DFT results

Calculations on Ca2BN (C2/m) with r2SCAN yield a volume of the conventional unit cell of 317.4 Å³, a number of atoms in the cell of 16 and a volume per atom of 19.84 Å³.